DFT results

DFT (r2SCAN) run on monoclinic Mo2B2O9 (#14) finished: net magnetic moment = 0.00 μB per formula unit
r2SCAN+U run on monoclinic MnFeO3 (#9) finished: total magnetic moment per formula unit = 0.00 μB